First-principles data

We ran LDA (VWN) on intermetallic Mg2Au3Ag2Hg2 in Cm and found that its DOS within ~0.4 eV of EF is 0.262 states/eV per atom.

We ran r²SCAN+D3(BJ) on the neutral Sb vacancy (site 1 of 2) in As1 P2 Sb3 Sc6 in C2/m (36-atom cell) and found that its DOS within ~0.4 eV of EF is 0.304 states/eV per atom.

We ran r²SCAN on Au incorporated on the Ir sublattice (site 2 of 4) in intermetallic Nb2Ir9Rh in P4/mmm (5.56% Au) and found that its DOS within ~0.4 eV of EF is 0.783 states/eV per atom.

When TiCr2Co9 in P4/mmm is calculated with GGA-PBEsol, the DOS within ~0.4 eV of EF is 1.175 states/eV per atom, the Hill-averaged shear modulus GH is 166.2 GPa, the Hill-averaged Young's modulus is 414.8 GPa, the elastic stiffness c11 is 435.0 GPa, the elastic stiffness c12 is 195.4 GPa and the elastic stiffness c13 is 194.9 GPa.